Calculated properties

We ran r²SCAN on Er4O4S3 in Amm2 (remark: 4f moments left out) and found that its total magnetic moment is 0.00 μB per formula unit.